Simulation summary

Calculations on MgNi4P2 [R-3m, no. 166] with PBEsol+DMFT yield a γel of 11.494 mJ/(mol K²).

Calculations on Pt3Rh2 [I4/mmm, no. 139] with PBEsol+DMFT yield a γel of 24.550 mJ/(mol K²).

Calculations on GaHfNi [I4mm, no. 107] with PBEsol+DMFT yield a γel of 6.618 mJ/(mol K²).

Calculations on O2V(R) (VO2) with PBEsol+DMFT yield a γel of 20.382 mJ/(mol K²).

With PBEsol+DMFT, we obtain for YCo2Si2 [I4/mmm] (at 20 GPa) a γel of 7.615 mJ/(mol K²).

With PBEsol+DMFT, we obtain for FeTa7 [I4/mmm, no. 139] a γel of 18.384 mJ/(mol K²).

Calculations on the GeTi2(101) surface [I4/mcm, no. 140] (3.9 Å slab) with PBEsol+DMFT yield a γel of 14.274 mJ/(mol K²).

Calculations on MoV4 [I4/m, no. 87] with PBEsol+DMFT yield a γel of 20.890 mJ/(mol K²).